| Compound | Symmetry | System | Method | Remark | Result |
|---|---|---|---|---|---|
| lithium barium neodymium sulfide LiBaNdS3 | Pnma | - | r²SCAN+rVV10 | 4f levels left out | energy above hull 0.0 meV/atom; density 4.29 g/cm³ |
| potassium copper magnesium chloride K3Cu2MgCl9 | P-3m1 | - | r²SCAN shifted to the HSE06 gap | - | calculated onset above band gap 0.00 eV; onset of direct absorption at 10 per μm 1.29 eV; direct absorption at 589 nm 38 per μm; efficiency of an ideal solar cell 0.5 μm thick by direct absorption 32.0 % |
| Zr3CN2 | P-3m1 | - | DFT-r2SCAN | - | electron phonon coupling lambda 0.66; three lowest branches share of lambda 22 %; superconducting temperature 7.9 K; superconducting temperature anisotropic 8.6 K; superconducting temperature by McMillan's formula 8.8 K; superconducting temperature by Allen and Dynes formula 9.1 K |
| La3Ni2N3P2 | I4/mmm | - | DFT-PBEsol | - | bulk modulus 157 GPa |
| lanthanum ruthenium germanide La3Ru4Ge4 | I-43m | - | DFT-r2SCAN | - | interband ε2 (3 eV) 19; interband ε2 (5 eV) 10 |
| erbium oxyselenide(01-11) slab | P-3m1 | O termination above Er | DFT-r2SCAN | - | outer atoms move out from slab middle (O) -0.19 Å |
| C14 HfFe2(10-10) slab | P6_3/mmc | Hf2Fe termination above 2 Fe | DFT-r2SCAN | - | moment within spheres of topmost atoms (Fe) 2.93 μB; moment within spheres of topmost atoms (Hf) 0.53 μB |
| Z-phase TaCrN | P4/nmm | -1.5% biaxial strain in the (001) plane | AM05 | - | density of states within about 0.2 eV of the Fermi level 0.329 states/eV per atom; energy relative to the unstrained cell 13.18 meV/atom; mean in-plane stress, positive in tension -13.49 GPa |
| Pd3Pt3Ge8 | P2/m | P2/m order with 100% unlike pairs | DFT-PBEsol | - | formation energy -0.4 eV/atom |
| Ce-Zn compound Ce2Zn17 | R-3m | - | DFT-r2SCAN | - | mean Bader basin volume (Ce) 21.4 Å³; mean Bader basin volume (Zn) 15.3 Å³ |
| I4/mcm Mo5Si3(110) on P63/mmc GaSe(0001) | - | - | r²SCAN+rVV10 | - | shortest distance across 2.62 Å; interface dipole 0.45 eV |
| magnesium aluminum sulfide Mg2Al2S5 | P-3m1 | missing Mg atom | r²SCAN+rVV10 with HSE06 band edges | further charges may be stable | transition level above valence band (+3/+2) 0.06 eV; transition level below conduction band (+3/+2) 2.88 eV; transition level above valence band (+2/0) 0.57 eV; transition level below conduction band (+2/0) 2.37 eV; transition level above valence band (-1/-2) 1.31 eV; transition level below conduction band (-1/-2) 1.62 eV |
| iron monoaluminide | P4/mmm | dilute solid solution of zinc | DFT-r2SCAN | it replaces Fe | heat of solution at saturation 0.25 eV; change of volume 2.6 Å³ per solute atom |
| RbAgScCl5 | C2/c | - | r²SCAN+rVV10 shifted to the HSE06 gap | - | refractive index at 589 nm (at 36° from a) 1.79; refractive index at 589 nm (at 51° from c) 1.83; refractive index at 589 nm (along b) 1.84 |
| Sc-Au-Ga compound Sc3Au2Ga3 | P-62m | - | DFT-r2SCAN | - | states at the Fermi level 0.47 per eV per atom |
| Tl3TmSc2Te6 | C2/m | - | r²SCAN+rVV10 shifted to the HSE06 gap | 4f levels left out | calculated onset above band gap 1.10 eV; onset of direct absorption at 10 per μm 2.28 eV; direct absorption at 589 nm 2.2 per μm; efficiency of an ideal solar cell 0.5 μm thick by direct absorption 8.2 % |